First-principles data

1. monoclinic bismuth iron tin oxide (Bi2FeSnO6) [P21/c, No. 14], T = 300 K: r2SCAN+U phonon frequency below which 50% of the heat is carried 46 cm^-1, phonon frequency below which 90% of the heat is carried 263 cm^-1
2. monoclinic aluminum hafnium oxide (Al2HfO5) [C2/c, No. 15]: PBEsol softest optical mode frequency at q = 0 (negative if unstable) 97.82 cm^-1, mean high-frequency relative permittivity 3.897, directionally averaged long-wavelength refractive index 1.974